Cs3CoBr5(101) (I4/mcm, #140) (a half layer of Br termination above Br and Cs) was studied in r²SCAN+U+rVV10, where its Co magnetic moment (topmost sites, within atomic spheres) equals 2.59 Bohr magnetons.

Within DFT (r2SCAN), the (131) surface of CoPd5 (Cmmm) (ending in CoPd5 over CoPd5) is found to have a Pd magnetic moment (topmost sites, within atomic spheres) of 0.29 Bohr magnetons and a Co magnetic moment (topmost sites, within atomic spheres) of 2.39 Bohr magnetons.

Cu(OH)F(010) (P2_1/c, #14) (OH termination above CuF) was studied in r²SCAN+rVV10, where its Cu magnetic moment (topmost sites, within atomic spheres) equals 0.65 Bohr magnetons.

Within DFT (r2SCAN), the (10-10) surface of AgIrSbO6 (P-31c) (ending in half a plane of Ag2O4 over IrSb) is found to have an Ir magnetic moment (topmost sites, within atomic spheres) of 0.24 Bohr magnetons.

Within DFT (r2SCAN), the (110) surface of Sc5In2Te2 (Cmce) (ending in half a plane of Sc over Sc and In) is found to have a Sc magnetic moment (topmost sites, within atomic spheres) of 0.64 Bohr magnetons.

Within DFT (r2SCAN), the (0001) surface of CaRu2O6 (P-31m) (ending in half a plane of Ca over 3 O) is found to have a Ru magnetic moment (topmost sites, within atomic spheres) of 1.31 Bohr magnetons.

Within r²SCAN+U, HfMoO4(010) (C2/m, #12) (O termination above HfMoO2) is found to have a Mo magnetic moment (topmost sites, within atomic spheres) of 1.06 Bohr magnetons.

Sc5Te2(001) (Cmcm, #63) (Sc5Te2 termination above Sc5Te2) was studied in DFT (r2SCAN), where its Sc magnetic moment (topmost sites, within atomic spheres) equals 0.34 Bohr magnetons.

Within DFT (r2SCAN), the (100) surface of NiPd5 (P4/mmm) (ending in half a plane of NiPd2 over 3 Pd) is found to have a Pd magnetic moment (topmost sites, within atomic spheres) of 0.33 Bohr magnetons and a Ni magnetic moment (topmost sites, within atomic spheres) of 1.16 Bohr magnetons.

CrFe2Rh(112) (I4/mmm, #139) (CrFe2Rh termination above CrFe2Rh) was studied in DFT (r2SCAN), where its Cr magnetic moment (topmost sites, within atomic spheres) equals 3.47 Bohr magnetons, its Rh magnetic moment (topmost sites, within atomic spheres) equals 0.53 Bohr magnetons and its Fe magnetic moment (topmost sites, within atomic spheres) equals 3.13 Bohr magnetons.

Within r²SCAN+U, Fe5(PO4)4(01-1) (P-1, #2) (FeO termination above O) is found to have a Fe magnetic moment (topmost sites, within atomic spheres) of 3.25 Bohr magnetons.

Within r²SCAN+U, the (100) surface of MnF3 (C2/c) (ending in half a plane of F over F and Mn) is found to have a Mn magnetic moment (topmost sites, within atomic spheres) of 3.23 Bohr magnetons.

The (100) surface of TiCoPtZn (F-43m) (ending in half a plane of TiZn over CoPt) was studied in DFT (r2SCAN), where its Co magnetic moment (topmost sites, within atomic spheres) equals 1.76 Bohr magnetons.

Within DFT (r2SCAN), the (110) surface of Co3GaAl2 (P4/mmm) (ending in Co3GaAl2 over Co3GaAl2) is found to have a Co magnetic moment (topmost sites, within atomic spheres) of 1.26 Bohr magnetons.

Within DFT (r2SCAN), Mn3Ta2S8(010) (Pbam, #55) (S termination above Mn and S) is found to have a Mn magnetic moment (topmost sites, within atomic spheres) of 3.26 Bohr magnetons.

Co2B2O5(01-1) (P-1, #2) (O termination above Co) was studied in r²SCAN+U, where its Co magnetic moment (topmost sites, within atomic spheres) equals 2.59 Bohr magnetons.